Simulation summary

## Se3SnZr (R3m, #160)
HSE06+D3 results
unit cell volume (hexagonal axes, 15 atoms): 372.3 Å³

## ordered PbHf0.5Ti0.5O3 (Amm2, #38)
PBE results
unit cell volume (20 atoms): 278.3 Å³

## S2Ta (R-3m, #166)
r2SCAN+D3(BJ) results
unit cell volume (hexagonal axes): 177.5 Å³
number of formula units Z: 3

## FeMoSi (F-43m, #216)
r2SCAN+rVV10 results
unit cell volume (Z = 4): 165.6 Å³
volume per atom: 13.80 Å³